Compound	Space group	System	Theory	Remark	Result	experiment
AuPd2In	P3m1, no. 156	-	PET-OMat-S (machine-learned potential)	-	polycrystalline shear modulus in the Voigt-Reuss-Hill approximation 24.39 GPa; Young's modulus E in the Hill approximation 68.26 GPa; elastic constant C11 123.6 GPa; elastic constant C12 96.40 GPa; elastic constant C13 102.6 GPa; elastic constant C33 197.8 GPa	-
NaMnSb	P4/nmm, no. 129	-	r²SCAN+rVV10	-	hole effective mass in the heaviest direction 4.71 m_0; separation ΔE between the top valence band and the next lower band at the hole band edge 0.00 eV; minimum interband spacing to the next-higher band over near-edge electron states 0.00 eV; minimum splitting between the top two valence bands near the VBM 0.00 eV	-
Hf3Hg2B4	P-3m1	-	r²SCAN+rVV10	-	density 13.37 g/cm3; energy above the lowest-energy combination of other phases -2 meV atom⁻¹; cohesive energy per atom 5.96 eV/atom; density of states at the Fermi level 0.17 per eV per atom	-
crednerite CuMnO2	-	-	r²SCAN+U	-	formation energy -1.50 eV/atom	-
BaTe2	I4/mcm, no. 140	-	PBE	-	density 5.49 g/cm3; cohesive energy per atom 3.45 eV/atom	-
GdHfOs2	Fm-3m, no. 225	-	r²SCAN	-	density 16.16 g/cm3; energy above the lowest-energy combination of other phases 209 meV atom⁻¹; cohesive energy per atom 6.94 eV/atom; density of states at the Fermi level 0.38 per eV per atom	-
Mg2Mn3CrO8	P-1, no. 2	-	r²SCAN	the magnetic order is undecided	magnetic moment per atom 0.07 μ_B/atom	-
rock-salt SrO	Fm-3m	+1% biaxial strain in the (111) plane	PBEsol	-	m_e* 0.50 m_0	unstrained SrO (Fm-3m): electron mass = 0.77 m_e (polaron, Hall mobility)